Calculated properties

When the MgBr2(0001) (P-3m1)/SnSe2(0001) (P-3m1) heterojunction is calculated with r2SCAN+rVV10 with HSE06 band edges, the valence band discontinuity ΔE_v (positive if higher in the film) is -1.53 eV and the conduction band discontinuity ΔE_c (positive if higher in the film) is 2.66 eV.

When Ba2 Cu5 F14 in C2/c, no. 15 is calculated with r2SCAN+U, the magnetic moment per atom is 0.00 μB/atom.

We ran r2SCAN+rVV10 on As2Te3(100) (C2/m)/BaTiO3(100) (Amm2) and found that its W_sep is 0.31 J m-2, its smallest cross-interface atomic separation is 2.86 Å and its dipole-induced potential shift at the interface is -0.54 eV.

We ran GGA-PBEsol on L10 CoPt (+2% [001] uniaxial strain, lateral dimensions fixed) and found that its calculated band gap is 0.00 eV. As measured, unstrained CoPt (phase not stated) has a band gap of 0 eV (metallic, no gap).

We ran r2SCAN+rVV10 on Cr2 Ta1 Te6 in C2/m, no. 12 and found that its M_tot (monolayer) is 5.58 μB per formula unit, its single-layer thickness (outermost atoms, center to center) is 3.51 Å, its bulk interlayer spacing is 6.75 Å and its nearest atom-pair distance across the interlayer gap is 3.93 Å.

When B3 C1 Ni8 in P422, no. 89 is calculated with GGA-PBEsol, the minimum optical phonon frequency ω_min at the Γ point (imaginary modes negative) is -30.03 cm^-1.

When a chlorine-on-fluorine substitution (Cl_F) in F6 Pd1 Zn1 in R-3, no. 148 (in the growth environment that most promotes this defect) is calculated with r2SCAN with HSE06 band edges, the E_form at the VBM (q = +1) is 0.44 eV and the E_form at the VBM (q = 0) is 1.69 eV.

When Zr4VFe5 in P4/mmm is calculated with r²SCAN, the average net Bader charge per Zr atom is 1.21 e, the average net Bader charge per V atom is 0.73 e and the average net Bader charge per Fe atom is -1.11 e.

When Au5 Ga1 In1 in P4/mmm, no. 123 is calculated with r²SCAN, the D(E_F) with spin-orbit interaction is 0.31 per eV per atom.

We ran GGA-PBEsol on Be3 Cd1 Se2 Te2 in R3m, no. 160 (remark: without LO-TO splitting) and found that its highest Γ-point phonon frequency is 545 cm^-1.

When B1 Cu1 Pd3 Sr1 in P6/mmm, no. 191 is calculated with r²SCAN (remark: metallic, and in good metals electrons carry most of the heat), the K/μ is 2.24, the longitudinal wave speed c_L is 4.80 km/s, the transverse elastic wave velocity v_t is 2.54 km/s, the mean acoustic wave velocity is 2.84 km/s, the Θ_D is 335 K and the κ_min is 0.86 W m⁻¹ K⁻¹.

When Mn4OF6 in P42/nmc is calculated with r2SCAN+U, the elastic constant C11 is 162 GPa, the elastic constant C12 is 97.9 GPa, the elastic constant C13 is 75.9 GPa, the elastic constant C33 is 169 GPa, the elastic constant C44 is 36.6 GPa and the elastic constant C66 is 51.0 GPa.

When Ac1 F4 Rb1 in P4/mmm, no. 123 is calculated with HSE, the calculated E_g^dir is 8.58 eV, the calculated band gap in the presence of spin-orbit coupling is 8.30 eV and the calculated min. direct gap (incl. SOC) is 8.30 eV.

When Al(110) (Fm-3m)/InGa3N4(010) (Cm) [wurtzite (11-20)] is calculated with r2SCAN+rVV10, the smallest cross-interface atomic separation is 1.86 Å and the dipole-induced potential shift at the interface is 0.01 eV.

When ZrPt3 in contact with 4H-SiC(000-1) is calculated with r2SCAN with HSE06 band edges (remark: this method failed its lab check), the E_c − E_F at the interface is 1.01 eV and the E_F − E_v at the interface is 2.13 eV.

We ran HSE06+SOC on conduction electrons in Ag2SO3 (silver sulfite) in P2_1/c, no. 14 and found that its S (300 K, doping 1e+18 cm⁻³) is -664 μV/K, its S (300 K, doping 1e+19 cm⁻³) is -465 μV/K, its S (300 K, doping 1e+20 cm⁻³) is -269 μV/K and its S (300 K, doping 1e+21 cm⁻³) is -90 μV/K.

When Cd2 Ga1 Na1 Te4 in I-42m, no. 121 is calculated with r2SCAN+rVV10, the EFG V_zz (Na) is 0.78 ×10²¹ V/m², the electric field gradient asymmetry η at the sodium nucleus is 0.00, the magnitude of C_Q(Na) is 1.97 MHz, the highest Na NQR frequency is 0.985 MHz, the EFG V_zz (Cd) is 3.07 ×10²¹ V/m² and the electric field gradient asymmetry η at the cadmium nucleus is 0.00.

When Ni2 Ru1 W1 in P4/mmm, no. 123 is calculated with r²SCAN, the absorption cross section per unit volume of a small sphere in water from 400 to 700 nm is 8.1 μm²/μm³ and the absorption cross section per unit volume of a small sphere in water from 700 to 1350 nm is 2.4 μm²/μm³.

When Zr4ZnGa3 in Pmm2 is calculated with r2SCAN with the coupling to phonons, the r2SCAN Sommerfeld coefficient is 15.86 mJ/(mol K²).

We ran GW (G0W0 from r2SCAN) on CaO3 in Aea2 (start: r²SCAN) and found that its calculated band gap is 5.99 eV.

We ran r²SCAN on CsCl-type ZrRu and found that its dimensionless electron–phonon coupling (EPC) strength λ is 0.16, its partial λ of the lowest three phonon branches relative to λ_tot is 49 %, its SC transition temperature (Tc) is 0.00 K, its anisotropic superconducting transition temperature is 0.00 K, its electronic specific heat coefficient γ including electron-phonon enhancement is 1.3 mJ/(K² mol of formula units) and its spin-summed density of states at the Fermi energy is 0.24 per eV per atom.

When Li2GeO3 (lithium metagermanate) in Cmc2_1, no. 36 is calculated with HSE (remark: the highest of several in any direction), the ν_LO(Γ) is 912 cm^-1.

We ran r²SCAN on Bi2 Nb4 Si1 in I4/mcm, no. 140 and found that its density of electronic states g(E) within roughly 0.4 eV on either side of the Fermi level is 0.550 states/eV per atom.

We ran GGA-PBEsol on B1 Hf1 S1 Ti1 in P-3m1, no. 164 and found that its minimum optical phonon frequency ω_min at the Γ point (imaginary modes negative) is 113.9 cm^-1, its phonon-limited basal-plane resistivity at 300 K is 21.86 uOhm cm, its ρ_ph(300 K) along c is 85.33 uOhm cm, its λ_ep is 0.404 and its mean free path l_e of conduction electrons at 300 K is 4.849 nm.